DFT results

Task: estimate the DFT (PBEsol) result for MoGeSi (F222, #22).
Answer: unit cell volume (24 atoms) 337.3 Å³

Q: What does PET-MAD-S 1.6 (machine-learned potential) give for SnO2 (C2/m)?
A: The unit-cell volume (18 atoms) is 230.2 Å³.

Q: What does rVV10 give for ScSeCl (Pmmn)?
A: The unit-cell volume (Z = 2) is 150.3 Å³.

Q: What does RPBE give for HfZrWC (P-6m2, #187)?
A: The cell volume V is 134.6 Å³ and the number of formula units Z is 2.

Q: What does LAK give for TiPt<sub>2</sub>Ag (I4/mmm, #139)?
A: The conventional cell volume is 129.6 Å³ and the number of atoms in the cell is 8.

Q: What does rev-vdW-DF2 give for NbSe<sub>5</sub> (Cmcm, #63)?
A: The unit cell volume (24 atoms) is 595.2 Å³.

Q: What does DFT (PBEsol) give for In<sub>3</sub>GaAs<sub>4</sub> (R3m, #160)?
A: The unit cell volume (hexagonal axes) is 658.1 Å³ and the number of formula units Z is 3.

Q: What does r2SCAN meta-GGA give for Sc<sub>4</sub>NbRu<sub>5</sub> (P4/mmm, #123)?
A: The cell volume is 162.0 Å³, the number of formula units Z is 1 and the volume per atom is 16.20 Å³.